DFT results

When orthorhombic SrSnOSe (space group No. 62) is calculated with r2SCAN+rVV10, the m$_{h}$* (DOS) is 1.0 m₀, the N$_{v}$ at 300 K is 2.6e+19 cm⁻³ and the energy spacing of the two uppermost valence bands is 0.26 eV.
We ran r2SCAN+rVV10 on In(HF2)F2 (space group C2/c) and found that its m$_{h}$* (DOS) is 16 m₀, its N$_{v}$ at 300 K is 1.7e+21 cm⁻³ and its energy spacing of the two uppermost valence bands is 0.00 eV.
When monoclinic chromium difluoride dioxide (CrO$_{2}$F$_{2}$) (space group No. 14) is calculated with r2SCAN+rVV10, the m$_{h}$* (DOS) is 25 m₀, the N$_{v}$ at 300 K is 3.2e+21 cm⁻³ and the energy spacing of the two uppermost valence bands is 0.00 eV.
We ran r2SCAN+rVV10 on BiSe2 (space group C2/m) and found that its m$_{h}$* (DOS) is 2.0 m₀, its N$_{v}$ at 300 K is 6.9e+19 cm⁻³ and its energy spacing of the two uppermost valence bands is 0.13 eV.